## PoSbBr in P3m1, no. 156
HSE06+D3(BJ) results
calculated Eg (direct): 0.661 eV

## FrAuI2Cl in I4/mmm, no. 139, (100)-oriented surface, t_film = 16.2 Å
HISS results
calculated Eg (direct): 1.961 eV

## KBa2O6At in R-3
HSE06 results
calculated Eg (direct): 3.625 eV
orientationally averaged effective hole mass (harmonic average): 2.073 m0
C11: 93.77 GPa
C12: 44.69 GPa
C13: 33.18 GPa
C33: 97.93 GPa

## Ag2GeSTe2 in Cmc2_1, no. 36, -0.8% [100] uniaxial strain
HSE06 results
calculated Eg (direct): 0.872 eV
median energy of optical transitions: 3.699 eV

## Ti2Pd2GaSb in Ama2, no. 40
B3PW91 results
calculated Eg (direct): 1.341 eV

## InO in I4/mmm, no. 139, pressure: 2 GPa
GGA-PBEsol results
calculated Eg (direct): 0.741 eV

## Cd2HgZnSe4 in P-4m2, no. 115
HSE06 results
calculated Eg (direct): 1.155 eV

## In2Al2P3As in R3m, no. 160, -1.5% (0001) biaxial strain
GGA-PBEsol results
calculated Eg (direct): 0.785 eV

## Zn2HgTe3 in P1, no. 1, -2.4% [001] uniaxial strain
HSE06 results
calculated Eg (direct): 0.777 eV
strain-induced change in total energy: 3.035 meV/atom
stress along the uniaxial loading direction (positive for tension): -1.437 GPa

## Ca2Y2AgAuTe6 in Amm2, no. 38, under biaxial strain of +2% in the (001) plane, other dimensions fixed
HSE06 results
calculated Eg (direct): 1.595 eV

## Cu2SrSe2 in P-3m1
TASK results
calculated Eg (direct): 1.685 eV

## LuTaSe4 in P2/c
DD-RSH-CAM results
calculated Eg (direct): 1.202 eV

## Na2ZnGeTe4 in I-4, no. 82, constrained to the Na2ZnSnTe4 lattice
MS2 results
calculated Eg (direct): 1.556 eV

## YAlO3 in Pnma, no. 62
HSE06 results
calculated Eg (direct): 7.364 eV

## CaSiSeO6 in P312, no. 149
PBEsol+U results
calculated Eg (direct): 3.350 eV

## ordered Mg0.75Zn0.25O in P-43m, no. 215
HSE06 results
calculated Eg (direct): 4.339 eV